[r2SCAN meta-GGA] Ti2(CN2)3 [P6322]: conventional cell volume = 260.5 Å³, number of atoms in the cell = 22